Computed values

| crystal | symmetry | method | remark | result |
|---|---|---|---|---|
| orthorhombic AgCd2InS4 | No. 31 | DFT (r2SCAN) | - | density 4.78 g/cm³; energy above competing phases 1 meV/atom; cohesive energy 3.09 eV/atom |
| YRu2GeSi | I4mm | DFT (r2SCAN) | - | permittivity at 633 nm (ε1) 6.0; permittivity at 633 nm (ε2) 16 |
| PdIn4 | P4/mmm | DFT (r2SCAN) | - | elastic constant (C11) 83.2 GPa; elastic constant (C12) 34.8 GPa; elastic constant (C13) 49.1 GPa; elastic constant (C33) 114 GPa; elastic constant (C44) 5.3 GPa; elastic constant (C66) 29.4 GPa |
| monoclinic Ba2GeAs2 | No. 14 | r²SCAN + SOC | The undoped crystal's own electrons and holes change the coefficient by 10 μV/K or more up to 10¹⁸ per cm³ at 600 K and up to 10¹⁹ at 900 K, and the second set's often at heavier doping and lower temperature too. Those values, of which some even have their sign reversed, hang on the gap, and on giving electrons and holes the same relaxation time. r2SCAN usually makes a gap too narrow. HSE06 gives these bands a gap of 0.91 eV | undoped conductivity over relaxation time (best conducting, 600 K) 0.018 ×10¹⁸ per Ω m s; undoped conductivity over relaxation time (best conducting, 900 K) 0.28 ×10¹⁸ per Ω m s; undoped conductivity over relaxation time (second, 600 K) 0.0082 ×10¹⁸ per Ω m s; undoped conductivity over relaxation time (second, 900 K) 0.13 ×10¹⁸ per Ω m s; undoped conductivity over relaxation time (third, 600 K) 0.0071 ×10¹⁸ per Ω m s; undoped conductivity over relaxation time (third, 900 K) 0.097 ×10¹⁸ per Ω m s |